Within r2SCAN, CuCo5Ni2 (space group Cmmm) is found to have a cell volume V (16 atoms) of 172.6 Å³.
Within PBEsol, rutile VO2 (space group P42/mnm) (remark: doubtful) is found to have a cell volume V of 57.88 Å³ and a number of atoms in the cell of 6.
Within HSE06, Mg2PbSnSe2Te2 (space group P3m1) is found to have a cell volume of 255.8 Å³ and a number of formula units Z of 1.
Within r2SCAN, RbH3S2O8 (space group P21/c) is found to have a cell volume V of 721.8 Å³ and a number of formula units Z of 4.
InRh2Sc (space group Fm-3m) was studied in SG4, where its unit-cell volume (Z = 4) equals 257.1 Å³.
Within PBEsol, InBi (space group P2/m) is found to have a unit cell volume of 57.01 Å³ and a number of formula units Z of 1.
Al2PAs (space group P-4m2) was studied in PBE+D4, where its volume of the conventional unit cell equals 85.97 Å³ and its number of formula units Z equals 1.
Within rev-vdW-DF2, ZnCuO2 (space group P4/mmm) is found to have a unit cell volume (4 atoms) of 38.73 Å³.
AlInTi4 (space group P-6m2) was studied in PBEsol, where its unit-cell volume equals 102.1 Å³, its number of atoms in the cell equals 6 and its volume per atom equals 17.02 Å³.
LaB6 (space group Pm-3m) was studied in r2SCAN, where its conventional cell volume (7 atoms) equals 71.61 Å³.
H2InCl5 (space group P1) was studied in r2SCAN+D3(BJ)-ATM, where its cell volume V (8 atoms) equals 193.9 Å³.
Sr3BaO4 (space group Cmmm) was studied in SCAN+rVV10, where its cell volume (16 atoms) equals 288.5 Å³.
Al3Hf3C5 (space group P63/mmc) was studied in r2SCAN, where its unit cell volume equals 261.3 Å³, its number of atoms in the cell equals 22 and its volume per atom equals 11.88 Å³.
Within PBEsol, ZnSc (space group Fd-3m) is found to have a cell volume V (16 atoms) of 286.9 Å³.
Within SevenNet-0 (machine-learned potential), WVO5 (space group Amm2) is found to have a unit-cell volume of 185.8 Å³, a number of formula units Z of 2 and a volume per atom of 13.27 Å³.
CsHF (space group C2/m) was studied in PET-OMAD-S (machine-learned potential), where its cell volume equals 270.6 Å³ and its number of atoms in the cell equals 12.
Within PBEsol, rock-salt CsF (space group Fm-3m) is found to have a unit cell volume (Z = 4) of 211.5 Å³.
Co7Ge2 (space group P-3m1) was studied in r2SCAN, where its unit-cell volume (Z = 1) equals 101.9 Å³.
GeSiO4 (space group Fdd2) was studied in r2SCAN, where its cell volume equals 720.2 Å³, its number of formula units Z equals 8 and its volume per atom equals 15.00 Å³.
Within PBEsol, PdCd (space group P-6m2) is found to have a unit cell volume of 33.46 Å³ and a number of atoms in the cell of 2.
Within SevenNet-0 (machine-learned potential), V3MoO8 (space group Cm) is found to have a unit cell volume of 304.6 Å³ and a number of atoms in the cell of 24.
Within PBEsol, UBaTe4 (space group C2/m) is found to have a unit cell volume of 784.5 Å³ and a number of atoms in the cell of 24.
Within vdW-DF-cx, In2SbBi (space group P4mm) is found to have a volume of the conventional unit cell of 118.0 Å³, a number of formula units Z of 1 and a volume per atom of 29.49 Å³.
Within SCAN, PrCdMg2 (space group Fm-3m) is found to have a volume of the unit cell (16 atoms) of 381.8 Å³.
Within r2SCAN, NaC3O3 (space group Fddd) is found to have a unit cell volume (112 atoms) of 1277 Å³.
MnAu5Al (space group P4/mmm) was studied in PBEsol, where its volume of the unit cell (Z = 1) equals 120.2 Å³ and its volume per atom equals 17.17 Å³.
Within r2SCAN, YbNb(BO3)2 (space group R-3) is found to have a unit-cell volume (hexagonal axes, Z = 3) of 331.8 Å³ and a volume per atom of 11.06 Å³.
Cs2TeO4 (space group I4/mmm) was studied in r2SCAN, where its cell volume equals 255.4 Å³ and its number of atoms in the cell equals 14.
HfO2 (space group Pca21) was studied in PET-OMAD-S (machine-learned potential), where its unit cell volume (Z = 4) equals 131.1 Å³ and its volume per atom equals 10.92 Å³.
CaCu2Zn3O6 (space group P31m) was studied in PBEsol, where its cell volume V equals 147.9 Å³, its number of formula units Z equals 1 and its volume per atom equals 12.32 Å³.
Within SevenNet-l3i5 (machine-learned potential), NiIrZrHf (space group F-43m) is found to have a unit cell volume of 274.9 Å³ and a number of formula units Z of 4.
Within HSE06, Föppl-structure Li2O2 is found to have a unit cell volume of 64.08 Å³, a number of formula units Z of 2 and a volume per atom of 8.010 Å³.